DFT results

crystal	symmetry	method	result
CdHgSeTe	No. 8	GGA-PBEsol	unit cell volume (16 atoms) 500.3 Å³
AgSbTe	C2/m	r²SCAN	unit cell volume (12 atoms) 349.6 Å³; volume per atom 29.13 Å³
Nb2Sn3SSe9	P3m1	r2SCAN+rVV10	unit cell volume 364.4 Å³; number of atoms in the cell 15
BiCaI$_6$K	No. 149	r²SCAN	unit cell volume 421.8 Å³; number of atoms in the cell 9; volume per atom 46.87 Å³